r²SCAN run on GaCa₃P₃ (space group Cmce), temperature: 300 K finished: phononic part of the thermal conductivity = 2.8 W/(m K), κ_lat without phonon-isotope scattering = 2.8 W/(m K), lattice contribution to the thermal conductivity with 100 nm grains = 1.8 W/(m K), phonon thermal diffusivity = 1.7 mm²/s, ρc_v = 1.64 MJ/(m³ K), anharmonic phonon line width in % of frequency (heat-capacity-weighted average) = 2.1
r²SCAN run on a-Si₀.₅₈Al₀.₂₅La₀.₁₇O₀.₉₁₄N₀.₅₈₄ (remark: a learned potential made the glass) finished: calculated band gap including tail states = 3.128 eV
r²SCAN run on Ca2In2O5 (space group Pnma) finished: bulk modulus B = 109 GPa
HSE run on IrRhSr₂O₆ (space group C2/m) finished: calculated minimum direct energy gap = 1.07 eV
r2SCAN with HSE06 band edges run on anti-bixbyite magnesium arsenide, Sc on the Mg site (Sc(Mg)), at the defect's most favorable μ limit (remark: further charges may be stable) finished: formation energy in the +1 charge state with the Fermi level at the valence band maximum = -0.75 eV, formation energy in the 0 charge state with the Fermi level at the valence band maximum = 1.11 eV, formation energy in the -1 charge state with the Fermi level at the valence band maximum = 3.73 eV
r²SCAN run on Ba2Ag2Sn (space group C2/c) finished: number of 5p electrons per barium atom in filled states = 6.0, occupied Ba 5p band center relative to the Fermi level = -14.36 eV, number of 4d electrons per silver atom in filled states = 9.9, occupied Ag 4d band center relative to the Fermi level = -5.06 eV, number of 5s electrons per tin atom in filled states = 1.7, occupied Sn 5s band center relative to the Fermi level = -7.10 eV
r²SCAN run on Al₃Ni₅Ge₂ (space group Cmcm) finished: DOS(E_F) = 0.34 per eV per atom
r²SCAN run on zinc nitrate (space group Pa3̄) finished: energy above hull (E_hull) = 6 meV/atom, cohesive energy per atom = 3.70 eV atom⁻¹, ρ = 3.00 g/cm3
r2SCAN+rVV10 with HSE06 band edges run on P42/mnm SnO2(100) on F-43m CuBr(110) finished: barrier height for holes going from SnO₂ to CuBr = -2.21 eV, barrier height for electrons going from CuBr to SnO₂ = -1.54 eV
r²SCAN run on InNi₅P (space group P4/mmm) finished: mean atomic volume = 12 Å^3/atom
r²SCAN run on CrMo₄ (space group I4/m) finished: elastic stiffness constant C16 = -33.2 GPa
vdW-DF-cx run on Heusler Co2MnGa (space group Fm-3m), -2% biaxial strain in the (111) plane finished: average DOS within approximately ±0.2 eV of the Fermi level = 0.544 states/eV per atom, avg. Fermi velocity v_F = 1.872 10⁵ m/s, spin polarization ratio near the Fermi energy = 78.34 %, highest spin magnetic moment among all atomic sites = 2.641 μB; vs measured: unstrained Co2MnGa (L21, Fm-3m): ordered moment = 3 μB (for Mn)